Computed values

We ran r²SCAN on the (001) tetragonal GaBe2Hf2 surface (P4/mbm, tetragonal) and found that its surface energy is 2.4 J/m². We ran r²SCAN on tetragonal AuNb7 (P4/mmm, tetragonal) and found that its permittivity at 633 nm (ε1) is -10 and its permittivity at 633 nm (ε2) is 30. When rhombohedral CaGeSe2O8 (R-3m, rhombohedral) (in the CaGeS2O8 lattice) is calculated with r²SCAN, the hole mass (harmonic mean over directions) is 1.705 m_e. We ran r²SCAN+rVV10 on the (001) tetragonal HgCu2SiS4 surface (I-42m, tetragonal) (remark: may be polar) and found that its surface energy is 1.4 J/m². We ran r²SCAN+rVV10 on cubic AgTbFr2Br6 (Fm-3m, cubic) (remark: 4f levels left out) and found that its energy above hull is 0.0 meV/atom, its density is 5.63 g/cm³ and its formation energy with spin-orbit coupling is -1.799 eV/atom. When Se2S (C2) is calculated with r²SCAN+rVV10 shifted to the HSE06 gap, the calculated onset above band gap is 0.22 eV, the onset of direct absorption at 10 per μm is 2.46 eV, the direct absorption at 589 nm is 0.00 per μm and the efficiency of an ideal solar cell 0.5 μm thick by direct absorption is 15.3 %. We ran r²SCAN+U on Rb2NaMnF6 (I4/mmm) and found that its calculated band gap is 1.7 eV. We ran GGA-PBEsol on monoclinic InSc2Ag3Se6 (C2/m, monoclinic) and found that its mean electron effective mass is 0.55 electron masses.